Calculated properties

CaCo2O4 (P2_1/m, #11); r²SCAN; total spin moment per formula unit 0.00 μB
BiVSe4 (Cm, #8); LDA; total spin moment per formula unit 0.00 μB